Computed values

compound & symmetry & theory & principal component of the electric field gradient at the titanium site [×10²¹ V/m²] \\
\hline
cubic TiW$_7$ & Im$\bar{3}$m & r²SCAN & 0.00 \\